Crystal & Symmetry & Case & Theory & Remark & Result \\
\hline
Cd$_{4}$S$_{3}$Te & No. 8 & - & N12 & - & Hill-averaged shear modulus G$_{H}$ 17.22 GPa; Young's modulus (Voigt–Reuss–Hill average) 46.51 GPa; Poisson's ratio (Hill) 0.351; speed of sound (longitudinal, polycrystalline) 3.806 km s⁻¹; polycrystalline shear wave velocity 1.826 km s⁻¹ \\
Ba$_{2}$Sc$_{2}$O$_{5}$ (barium scandium oxide) & No. 123 & - & r2SCAN & - & Froehlich coupling parameter of the electron polaron 2.81; binding energy of the electron polaron 165 meV; m*$_{pol}$ (electron) 1.3 m0; Frohlich coupling strength for holes 4.46; binding energy of the hole polaron 257 meV; averaged LO-phonon energy E$_{LO}$ 57 meV \\
MgZn$_{7}$O$_{8}$ (magnesium zinc oxide) & No. 156 & Al$_{Zn}$ defect, 3d site at (0.83, 0.17, 0.5), at the chemical potential limit giving the lowest defect formation energy & r2SCAN with HSE06 band edges & further charges may be stable & E$_{f}$(q = +1, E$_{F}$ = E$_{VBM}$) -2.41 eV \\
CsSbTe2 & R3m & - & PBEsol & - & E$_{form}$ -0.51 eV/atom \\
Lu$_{5}$GaS$_{9}$ (lutetium gallium sulfide) & No. 2 & Zr$_{Lu}$ defect, atomic position 2i: 0.36, 0.16, 0.77 & r2SCAN with HSE06 band edges & further charges may be stable & E(+1/0) - E$_{VBM}$ 2.10 eV; E$_{CBM}$ - E(+1/0) 0.66 eV \\
intermetallic YbFe$_{6}$Ga$_{6}$ & No. 71 & - & r2SCAN & - & resistivity × MFP, worst axis 25.3 ×10⁻¹⁶ Ω m²; current spin polarization 49 % \\
LiMgHgF6 & C2/c & - & HSE06 & - & max abs(m) in Hg atomic spheres 0.37 Bohr magnetons; max abs(m) in F atomic spheres 0.16 Bohr magnetons \\
Y$_{4}$Ga$_{2}$O$_{9}$ (yttrium gallium oxide) & No. 14 & T = 600 K & r2SCAN & - & κ$_{L}$ 1.7 W/m-K; isotopically pure lattice thermal conductivity 1.7 W/m-K; phonon thermal conductivity κ$_{ph}$ in grains of size 100 nm 1.5 W/m-K; phonon thermal diffusivity 0.62 mm²/s; volumetric heat capacity at constant volume 2.78 MJ/(m³ K); heat-capacity-weighted mean anharmonic linewidth relative to frequency (%) 7.2 \\
TaW5Mo2 & Pbam & - & r2SCAN & - & interband contribution to ε$_{2}$ at 3 eV 22; interband contribution to ε$_{2}$ at 5 eV 23 \\
Cr2Rh3Zn & Pmmm & - & r2SCAN & - & d(log moment)/d(log volume) 1.21; bulk modulus of elasticity 189 GPa \\
Li2MgSn2Te4 & R-3m & - & r2SCAN+rVV10 & - & D$_{calc}$ 5.22 g/cm^3; energy relative to competing phases 60 meV per atom; cohesive energy E$_{c}$ 3.13 eV/atom \\
ScV$_{3}$O$_{9}$ (scandium vanadium oxide) & No. 15 & - & r2SCAN shifted to the HSE06 gap & - & long-wavelength limit of the optical refractive index n$_{∞}$ 1.96; high-frequency dielectric constant 3.86; real part of the complex refractive index at 589 nm 2.04; optical birefringence (λ → ∞) 0.032; birefringence value (Δn) at λ = 589 nm 0.030; Abbe no. 18 \\
Zr$_{3}$Sb (zirconium antimonide) & No. 86 & - & r2SCAN & - & D$_{calc}$ 7.09 g/cm^3; energy relative to competing phases 13 meV per atom; cohesive energy E$_{c}$ 5.47 eV/atom; total density of states (TDOS) at E$_{F}$ 0.65 per eV per atom \\
La$_{3}$MgGaSe$_{7}$ (lanthanum magnesium gallium selenide) & No. 173 & - & r2SCAN+rVV10 & - & elastic stiffness C11 92.2 GPa; elastic stiffness C12 27.8 GPa; elastic stiffness C13 43.3 GPa; elastic stiffness C33 60.7 GPa; elastic stiffness C44 32.8 GPa \\
wurtzite-derived Mg$_{2}$SbN$_{3}$ & No. 36 & N$_{i}$ defect, equilibrated with the crystal's decomposition phases & r2SCAN with HSE06 band edges & further charges may be stable & E$_{f}$(q = +1, E$_{F}$ = E$_{VBM}$) 2.31 eV; E$_{f}$(q = 0, E$_{F}$ = E$_{VBM}$) 3.39 eV; E$_{f}$(q = -1, E$_{F}$ = E$_{VBM}$) 5.81 eV \\
C$_{25}$H$_{35}$NO$_{4}$ & No. 1 & - & HSE06 & - & theoretical energy gap 4.54 eV \\
GaScSeTe$_{2}$ & No. 166 & - & rVV10 & without LO-TO splitting & highest phonon wavenumber at q = 0 (without LO–TO splitting) 211 cm⁻¹ \\
MgIn2I6 & R3 & - & r2SCAN+rVV10 & - & E$_{form}$ -0.75 eV/atom \\
Ba2La2AgAuSe2Te4 & Amm2 & on the lattice of Ba2Y2AgAuSe2Te4 & HSE06 & - & theoretical direct gap E$_{g}$,dir 1.676 eV \\
CdPuO$_{2}$(TeO$_{3}$)$_{2}$ & No. 12 & - & r2SCAN+rVV10 & - & plutonium site moment 1.65 Bohr magnetons \\
Ca$_{3}$InAs$_{3}$ (calcium indium arsenide) & No. 62 & - & r2SCAN+rVV10 shifted to the HSE06 gap & - & long-wavelength limit of the optical refractive index n$_{∞}$ 3.06; high-frequency dielectric constant 9.36; real part of the complex refractive index at 589 nm 3.67; optical birefringence (λ → ∞) 0.079; birefringence value (Δn) at λ = 589 nm 0.232; photon energy at which the direct absorption coefficient reaches 1 μm⁻¹ 1.52 eV \\
Hg(NH$_{2}$)Cl (mercury(II) amidochloride) & No. 51 & - & r2SCAN+rVV10 & - & exfoliation energy 35.9 meV/Å^2; E$_{exfoliation}$ 106 meV per atom; single-layer ionization energy (IE) 5.85 eV; monolayer electron affinity χ 3.03 eV \\
ZrSiO4 & I41/amd & N on O's site & PBE0 & - & E(+2/+1) - E$_{VBM}$ 1.56 eV; E(+1/0) - E$_{VBM}$ 1.84 eV; E(0/−1) - E$_{VBM}$ 2.87 eV \\
Ra2SrPtO6 & Fm-3m & (110) surface, 6.1 Å film & HSE03 & doubtful & theoretical energy gap 0.34 eV \\